Simulation summary

Task: estimate the MACE-MPA-0 (machine-learned potential) result for AgGaSr2 in Fm-3m, no. 225.
Answer: unit cell volume 497.2 Å³ and number of atoms in the cell 16

Task: estimate the r2SCAN+rVV10 result for Bi2SiTe5 in P2/m.
Answer: cell volume 557.9 Å³ and number of formula units Z 2

Q: What does r2SCAN meta-GGA give for Cu3HfO5 in C2, no. 5?
A: The cell volume is 1584 Å³ and the number of atoms in the cell is 144.

Task: estimate the SevenNet-l3i5 (machine-learned potential) result for BeNa2P2Sn in P3m1, no. 156.
Answer: unit cell volume (6 atoms) 126.7 Å³

Q: What does r2SCANh give for Cr3Cs2H12K in Pmna, no. 53?
A: The cell volume (36 atoms) is 499.7 Å³.

Q: What does GGA-PBEsol give for MgAuAs in P63/mmc?
A: The unit cell volume (Z = 2) is 116.7 Å³ and the volume per atom is 19.44 Å³.

Task: estimate the GGA-PBEsol result for Na2O4S in Cmcm, no. 63.
Answer: volume of the conventional unit cell 349.2 Å³ and number of formula units Z 4

Task: estimate the r2SCAN meta-GGA result for Mo7Si3 in Pmc21, no. 26.
Answer: unit cell volume 1157 Å³, number of formula units Z 8 and volume per atom 14.46 Å³

Task: estimate the r2SCAN meta-GGA result for Sc2InN3 in C2/m.
Answer: unit cell volume (24 atoms) 283.2 Å³

Q: What does GGA-PBEsol give for SeSr3Te2 in P-3m1, no. 164?
A: The unit-cell volume (Z = 1) is 203.0 Å³.

Q: What does r2SCAN+rVV10 give for SnP2N4 in Cmm2?
A: The unit cell volume (Z = 12) is 1131 Å³.

Q: What does HSE06+D3 give for Mo2SeTe3 in P3m1, no. 156?
A: The unit cell volume is 131.0 Å³ and the number of atoms in the cell is 6.

Task: estimate the PET-MAD-S 1.6 (machine-learned potential) result for Al12BaPt2Sr in I4/mmm, no. 139.
Answer: conventional cell volume 650.3 Å³, number of atoms in the cell 32 and volume per atom 20.32 Å³

Task: estimate the PET-OMat-S (machine-learned potential) result for Al3Ga3N5P in P3m1, no. 156.
Answer: cell volume (12 atoms) 148.6 Å³ and volume per atom 12.38 Å³

Task: estimate the PET-OMAD-S (machine-learned potential) result for Ga5N3SeS2 in Pmm2.
Answer: volume of the conventional unit cell (Z = 1) 168.1 Å³

Q: What does PET-OMat-S (machine-learned potential) give for Al5GaAs4Sb2 in Cm?
A: The cell volume V is 614.7 Å³ and the number of formula units Z is 2.

Task: estimate the PET-OMat-S (machine-learned potential) result for CsKAgSbCl6 in F-43m.
Answer: unit-cell volume (Z = 4) 1250 Å³

Task: estimate the PET-MAD-S 1.6 (machine-learned potential) result for TaAu3 in P4/mmm.
Answer: unit cell volume 70.31 Å³ and number of formula units Z 1

Task: estimate the PET-MAD-S 1.6 (machine-learned potential) result for PtCuAsS2 in Cmc21.
Answer: unit cell volume 352.3 Å³ and number of formula units Z 4

Task: estimate the r2SCAN+rVV10 result for GaMoO3 in P21/m, no. 11 (remark: not the ground state).
Answer: volume of the unit cell 126.7 Å³ and number of atoms in the cell 10

Task: estimate the HSE06 hybrid DFT result for AgAu3 in Pmm2, no. 25.
Answer: volume of the conventional unit cell (4 atoms) 70.46 Å³

Q: What does r2SCAN+rVV10 give for MnS3Sb in Pnma, no. 62?
A: The conventional cell volume is 416.0 Å³ and the number of atoms in the cell is 20.

Task: estimate the r2SCAN meta-GGA result for Ca3GeO5 in P-43m, no. 215.
Answer: unit cell volume (9 atoms) 129.0 Å³

Q: What does LAK give for TiF3Cl in Pm-3m?
A: The volume of the unit cell is 63.07 Å³ and the number of atoms in the cell is 5.